formula & method & remark & result \\
\hline
film of PtSi on Cd2SeTe (001) & r²SCAN with HSE06 band edges & this method failed a lab check: a barrier's change between two contacts on one III–V crystal; this method failed a lab check: a barrier's change between two nitrides or other such compounds on Si or Ge & Schottky barrier to the conduction band 0.06 eV; Schottky barrier to the valence band 1.04 eV \\
monolayer SnSe on ZrSiTe & r²SCAN+rVV10 with HSE06 band edges & this method failed a lab check: a barrier's change between two contacts, against spectra & Schottky barrier to the conduction band 1.369 eV; Schottky barrier to the valence band 0.176 eV \\
PtO2 (100) contacted by Ti9Se2 (010) & r²SCAN+rVV10 with HSE06 band edges & this method failed a lab check: a barrier's change between two metals on one substrate & Schottky barrier to the conduction band 0.98 eV; Schottky barrier to the valence band 1.14 eV \\
film of PtGe2 on GaN (000-1) & r²SCAN with HSE06 band edges & this method failed its lab check & Schottky barrier to the conduction band 0.98 eV; Schottky barrier to the valence band 2.17 eV \\
Nd2O2S (01-11) contacted by Pt (100) & r²SCAN+rVV10 with HSE06 band edges & this method failed a lab check: a barrier's change between two metals on one substrate; 4f levels left out & Schottky barrier to the conduction band 1.84 eV; Schottky barrier to the valence band 2.05 eV \\
film of LaSn3 on Ge (110) & r²SCAN with HSE06 band edges & this method failed its lab check & Schottky barrier to the conduction band 0.53 eV; Schottky barrier to the valence band 0.12 eV \\
ZnSb2O6 (100) contacted by TiN (100) & r²SCAN+rVV10 with HSE06 band edges & this method failed a lab check: a barrier's change between two metals on one substrate & Schottky barrier to the conduction band -0.369 eV; Schottky barrier to the valence band 3.18 eV \\
TlInTe2 (211) contacted by cubic TaN (100) & r²SCAN+rVV10 with HSE06 band edges & this method failed a lab check: a barrier's change between two metals on one substrate & Schottky barrier to the conduction band 0.0548 eV; Schottky barrier to the valence band 0.858 eV \\
a-Si0.8Dy0.2O1.9/4H-SiC gate stack & r²SCAN with hybrid band edges & a learned potential made the glass; this method failed a lab check: barrier for electrons; 4f levels left out & electron injection barrier 2.249 eV \\
AlN (10-10) contacted by Ac (111) & r²SCAN+rVV10 with HSE06 band edges & this method failed a lab check: a barrier's change between two metals on one substrate & Schottky barrier to the conduction band 2.57 eV; Schottky barrier to the valence band 3.07 eV \\
Fe(110) on Al2O3(100) (β-gallia structure) & r²SCAN+rVV10 with HSE06 band edges & - & Schottky barrier to the conduction band 2.34 eV \\
film of ScNiSi on GaN (0001) & r²SCAN with HSE06 band edges & this method failed its lab check & Schottky barrier to the conduction band 1.12 eV; Schottky barrier to the valence band 2.04 eV \\